Simulation summary

PBEsol predicts that ordered Zr0.75Ti0.25Si (#6) has a cell volume of 133.3 Å³ and a number of atoms in the cell of 8.
r2SCAN+rVV10 gives Sc7Lu2Rb3Te12 (#12) a cell volume (48 atoms) of 1439 Å³ and a volume per atom of 29.98 Å³.
SevenNet-0 (machine-learned potential) predicts that Sc2InGaO6 (P-6m2) has a cell volume of 123.9 Å³, a number of formula units Z of 1 and a volume per atom of 12.39 Å³.
r2SCAN predicts that NbTi2 (#139) has a cell volume (Z = 2) of 104.3 Å³ and a volume per atom of 17.38 Å³.
PET-OMat-S (machine-learned potential) gives ScBiFe2O6 (R3) a cell volume (hexagonal axes) of 362.9 Å³ and a number of atoms in the cell of 30.
r2SCAN+rVV10 predicts that C8H19ClGaN (#2) has a cell volume of 520.2 Å³ and a number of formula units Z of 2.
HSE06+D3 predicts that InGaTe3 (Cmc21) has a cell volume (Z = 4) of 646.2 Å³.
r2SCAN+rVV10 predicts that Ti3GeN (#63) has a cell volume of 265.4 Å³ and a number of atoms in the cell of 20.
MACE-MPA-0 (machine-learned potential) predicts that Ni5Pt3 (#123) has a cell volume (8 atoms) of 102.8 Å³ and a volume per atom of 12.85 Å³.
PET-OMat-S+D3(BJ) (machine-learned potential) gives HfSSe (#12) a cell volume (12 atoms) of 277.3 Å³.
r2SCAN predicts that In3AsTe2 (#71) has a cell volume (12 atoms) of 330.6 Å³.
PBEsol predicts that CuAgZr2 (#99) has a cell volume (4 atoms) of 72.54 Å³.